Calculated properties

Compound & Symmetry & Method & Spin moment of Ce [μB] \\
\hline
CePt & Cmcm & r2SCAN+D4 & 0.93 \\